First-principles data

Q: What does vdW-DF-cx give for Mg3Cd2O5 in I4/mmm, No. 139?
A: The cell volume is 227.9 Å³ and the number of formula units Z is 2.

Task: estimate the GGA-PBEsol result for AlGa3N4 in Pmm2, No. 25.
Answer: unit-cell volume 89.10 Å³ and number of formula units Z 1

Q: What does PET-OMAD-S (machine-learned potential) give for Bi2ScAlO6 in P4/mmm, No. 123?
A: The cell volume V (Z = 1) is 118.1 Å³.

Q: What does r²SCAN give for VNi in Amm2, No. 38?
A: The volume of the conventional unit cell (Z = 6) is 140.9 Å³.